Calculations on the MnSe₂O₅(001) surface [C2/c] (Se-terminated, with O beneath, from the bulk band edges) with HSE06 hybrid DFT yield a surface ionization potential of 6.3 eV.
With r2SCAN meta-GGA, we obtain for La₁₀Sn₃Bi₃ [P6̄2m] a total ms (with SOC) of 6.33 μB per formula unit.